DFT results

- C15H15FN2O2 [#2]: r2SCAN+rVV10 effective mass of holes in a direction inclined at 10° to [110] 9.1 m_e, mh* along [1−10] 17 m_e
- Ca2SiS8O28 [#14]: r²SCAN mh* along a 3.3 m_e
- NpY3Cs4Te8 [#166]: r2SCAN+rVV10 valence-band hole effective mass within the ab plane 0.67 m_e, m*h,∥c 3.7 m_e
- NdNaTe2 [#166]: r2SCAN+rVV10 valence-band hole effective mass within the ab plane 0.55 m_e, m*h,∥c 1.1 m_e
- WSb2O6 [#4]: r²SCAN effective mass of holes in a direction inclined at 12° to [10−1] 0.57 m_e, hole effective mass along [010] 4.3 m_e, effective mass of holes in a direction inclined at 16° to [101] 7.0 m_e
- SrK2Br4 [#55]: r2SCAN+rVV10 hole effective mass along [010] 2.1 m_e, m*h,∥c 2.5 m_e, mh* along a 5.0 m_e
- SeS (selenium monosulfide) [#1]: r2SCAN+rVV10 effective mass of holes in a direction inclined at 5° to [011] 0.35 m_e, effective mass of holes at 15° to the a-axis 0.64 m_e, hole mass 18° off the (010) normal 1.7 m_e
- Ge2O3 [#148]: r2SCAN+rVV10 valence-band hole effective mass within the ab plane 0.84 m_e, m*h,∥c 0.56 m_e
- Ca(BF4)2 (calcium tetrafluoroborate) [#12]: r2SCAN+rVV10 hole effective mass along [010] 4.4 m_e, effective mass of holes in a direction inclined at 8° to [10−1] 15 m_e, effective mass of holes in a direction inclined at 20° to [101] 43 m_e
- In2Mg2SeS4 [#164]: r2SCAN+rVV10 valence-band hole effective mass within the ab plane 1.1 m_e
- V4SrK2O12 [#125]: r²SCAN valence-band hole effective mass within the ab plane 23 m_e, m*h,∥c 5.1 m_e
- FeSn2F6 [P-1]: r2SCAN+U+rVV10 effective mass of holes in a direction inclined at 10° to [1−10] 43 m_e
- PaKRb2Se4 [#10]: r2SCAN+rVV10 hole effective mass along [010] 1.1 m_e, hole effective mass at 9 degrees from the direction perpendicular to the ab plane 1.3 m_e, effective mass of holes at 9° to the a-axis 1.8 m_e
- PuTlSe2 [#194]: r2SCAN+rVV10 valence-band hole effective mass within the ab plane 0.43 m_e
- CrTiO4 [C2/m]: r2SCAN+U hole effective mass along [010] 3.6 m_e, hole mass 2° off the bc-plane normal 3.6 m_e, effective mass of holes at 2° to the c-axis 11 m_e
- C15H14O2 [#2]: r2SCAN+rVV10 effective hole mass along a direction 2 degrees from the crystallographic b axis 5.4 m_e
- URb2I4Cl2 [#12]: r2SCAN+U hole effective mass along [010] 1.3 m_e, effective mass of holes in a direction inclined at 9° to [101] 1.4 m_e, effective mass of holes in a direction inclined at 28° to [10−1] 2.9 m_e
- ScHBrCl [#186]: r2SCAN+rVV10 valence-band hole effective mass within the ab plane 1.7 m_e, m*h,∥c 0.84 m_e
- C6H4BCl3N2Se [#12]: r2SCAN+rVV10 hole effective mass along [010] 1.1 m_e, hole effective mass at 10 degrees from the direction perpendicular to the ab plane 15 m_e, effective mass of holes at 10° to the a-axis 25 m_e
- CuNaCl2 [#62]: r²SCAN mh* along a 2.7 m_e, m*h,∥c 6.5 m_e, hole effective mass along [010] 8.7 m_e
- MgCdIn2Cl6 [P4mm]: r2SCAN+rVV10 valence-band hole effective mass within the ab plane 1.1 m_e, m*h,∥c 2.9 m_e
- Y(TeO3)F [P21/m]: r²SCAN mh* along a 0.89 m_e, out-of-plane hole effective mass (⊥ ab) 4.9 m_e, hole effective mass along [010] 21 m_e
- Ag2CsI3 [#62]: r2SCAN+rVV10 mh* along a 2.7 m_e, m*h,∥c 3.2 m_e, hole effective mass along [010] 5.5 m_e
- AlNa2KH6 [#146]: r²SCAN valence-band hole effective mass within the ab plane 4.1 m_e, m*h,∥c 2.0 m_e
- K2Cs3P4 [#12]: r2SCAN+rVV10 effective mass of holes at 3° to the c-axis 1.2 m_e, hole effective mass along [010] 3.4 m_e, hole mass 3° off the bc-plane normal 8.2 m_e
- In2Na2SiS6 [#9]: r²SCAN effective mass of holes in a direction inclined at 2° to [101] 1.7 m_e, effective mass of holes in a direction inclined at 3° to [10−1] 6.8 m_e, hole effective mass along [010] 8.2 m_e
- C6H8AuN3 [#12]: r2SCAN+rVV10 hole effective mass along [010] 0.14 m_e, mh* along a 3.7 m_e
- CaZnBr4 [Cmcm]: r2SCAN+rVV10 mh* along a 0.58 m_e, hole effective mass along [010] 4.4 m_e, m*h,∥c 32 m_e
- B-type erbium monosilicate: r²SCAN m*h,∥c 1.4 m_e, hole effective mass along [010] 18 m_e
- ZrAgLiF6 [#163]: r²SCAN valence-band hole effective mass within the ab plane 16 m_e, m*h,∥c 9.8 m_e
- Cu2ZnSiTeS3 [Cm]: r²SCAN hole effective mass along [010] 0.37 m_e, hole effective mass at 7 degrees from the direction perpendicular to the ab plane 1.8 m_e, effective mass of holes at 7° to the a-axis 4.6 m_e
- C17H13BrN4O2 [#2]: r2SCAN+rVV10 effective hole mass along a direction 10 degrees from the crystallographic b axis 4.9 m_e, effective mass of holes at 13° to the c-axis 8.0 m_e